Calculated properties

Formula & Space group & Theory & Result \\
\hline
CuAlF$_{6}$ & R$\bar{3}$ & SevenNet-l3i5 (machine-learned potential) & volume of the unit cell (hexagonal axes) 275.8 Å³; number of formula units Z 3 \\
Sr6CdSn(BO3)6 & R-3 & r²SCAN & volume of the unit cell (hexagonal axes) 1196 Å³; number of atoms in the cell 96; volume per atom 12.46 Å³ \\
BaSr$_{2}$InO & P4/mmm & SevenNet-0 (machine-learned potential) & volume of the unit cell (5 atoms) 150.8 Å³ \\
V$_{31}$O$_{49}$ & P1 & r²SCAN & volume of the unit cell (80 atoms) 825.6 Å³ \\
In$_{2}$ThN$_{2}$ & Cm & r²SCAN & volume of the unit cell (10 atoms) 206.9 Å³ \\
Cs$_{5}$CuO$_{2}$Te & P4/mmm & GGA-PBEsol & volume of the unit cell 328.1 Å³; number of formula units Z 1; volume per atom 36.46 Å³ \\
SrPb$_{2}$NpO$_{8}$ & Cmmm & r²SCAN & volume of the unit cell (Z = 2) 367.0 Å³; volume per atom 15.29 Å³ \\
hexagonal close-packed platinum & - & r2SCAN+rVV10 & volume of the unit cell (2 atoms) 30.68 Å³; volume per atom 15.34 Å³ \\
Pb$_{3}$GeS$_{4}$ & Pmn2$_{1}$ & GGA-PBEsol & volume of the unit cell 396.8 Å³; number of formula units Z 2; volume per atom 24.80 Å³ \\
Ti8SiC3 & R-3m & r²SCAN & volume of the unit cell (hexagonal axes) 534.5 Å³; number of formula units Z 3; volume per atom 14.85 Å³ \\
PtHgF6 & R-3 & r²SCAN & volume of the unit cell (hexagonal axes, Z = 3) 338.8 Å³ \\
Ta$_{3}$B$_{4}$ & Immm & r²SCAN & volume of the unit cell (Z = 2) 144.2 Å³ \\
SrCa$_{3}$Au$_{2}$Sb$_{2}$ & P$\bar{4}$m2 & DFT-LDA & volume of the unit cell 202.4 Å³; number of formula units Z 1; volume per atom 25.30 Å³ \\
beta-PtAl & - & rev-vdW-DF2 & volume of the unit cell 29.17 Å³; number of formula units Z 1 \\
Pb$_{2}$HfO$_{6}$ & Pbcn & HSE & volume of the unit cell (36 atoms) 471.2 Å³ \\
tetragonal yttrium lithium fluoride & - & r2SCAN+rVV10 & volume of the unit cell (24 atoms) 282.0 Å³ \\
SnTi$_{2}$Se$_{6}$ & C2/m & rVV10 & volume of the unit cell 447.2 Å³; number of formula units Z 2 \\
CdSnGeO5 & C2/c & r²SCAN & volume of the unit cell (32 atoms) 407.7 Å³; volume per atom 12.74 Å³ \\
pyrochlore cadmium pyrotantalate & - & MACE-MPA-0 (machine-learned potential) & volume of the unit cell (88 atoms) 1167 Å³ \\
In$_{5}$N$_{3}$P$_{2}$ & R$\bar{3}$m & GGA-PBEsol & volume of the unit cell (hexagonal axes) 465.6 Å³; number of formula units Z 3 \\
InBr$_{2}$I & P6$_{3}$/mmc & GGA-PBEsol & volume of the unit cell (8 atoms) 362.4 Å³; volume per atom 45.30 Å³ \\
CaCdPI & P6$_{3}$mc & r²SCAN & volume of the unit cell 234.7 Å³; number of formula units Z 2 \\
LiZnAsS4 & I-4 & r²SCAN & volume of the unit cell 312.6 Å³; number of atoms in the cell 14; volume per atom 22.33 Å³ \\
Cd4SnO5 & I4 & GGA-PBEsol & volume of the unit cell (Z = 2) 270.9 Å³ \\